Calculated properties

When As3Ga7O18 (P2_1/c, monoclinic) is calculated with r2SCAN+rVV10, the volume of the unit cell (56 atoms) is 532.0 Å³.
When EuGaSiZn2 (I4mm, tetragonal) is calculated with TM, the volume of the unit cell is 177.7 Å³, the number of atoms in the cell is 10 and the volume per atom is 17.77 Å³.
When CoPtPdNi (Cmmm) is calculated with PET-OMat-S (machine-learned potential), the volume of the unit cell is 214.1 Å³ and the number of atoms in the cell is 16.
When Ga2N4SnZn (Pc, monoclinic) is calculated with r2SCAN, the volume of the unit cell (Z = 2) is 197.8 Å³.
When Sc2ZrZn6 (P6/mmm) is calculated with PBEsol, the volume of the unit cell is 149.5 Å³, the number of atoms in the cell is 9 and the volume per atom is 16.61 Å³.
When Ba2CuSe3 (Immm) is calculated with MACE-MPA-0 (machine-learned potential), the volume of the unit cell (Z = 2) is 372.6 Å³ and the volume per atom is 31.05 Å³.
When CdGeO5Si (C2/c, monoclinic) is calculated with MACE-MPA-0 (machine-learned potential), the volume of the unit cell (Z = 4) is 352.7 Å³.
We ran r2SCAN on BaCaN3Ta (Cc, monoclinic) and found that its volume of the unit cell is 452.2 Å³ and its number of atoms in the cell is 24.
We ran r2SCAN on AuO6Y3 (P-1, triclinic) and found that its volume of the unit cell (Z = 1) is 135.5 Å³ and its volume per atom is 13.55 Å³.
When As3GaIn3Sb (Pmm2, orthorhombic) is calculated with PET-OMat-S+D3(BJ) (machine-learned potential), the volume of the unit cell (8 atoms) is 229.3 Å³ and the volume per atom is 28.67 Å³.
When CoPt2W (Cmmm, orthorhombic) is calculated with SevenNet-l3i5 (machine-learned potential), the volume of the unit cell is 114.4 Å³ and the number of atoms in the cell is 8.
When Cu2KNbS4 (Ama2, orthorhombic) is calculated with r2SCAN+rVV10, the volume of the unit cell is 729.3 Å³, the number of formula units Z is 4 and the volume per atom is 22.79 Å³.